Calculations on RbCrP2O5S2 (C2, monoclinic) with DFT-r2SCAN yield a convex hull distance ΔE_hull of 46 meV per atom, a cohesive energy of the solid of 4.77 eV per atom and a ρ of 2.71 g cm⁻³.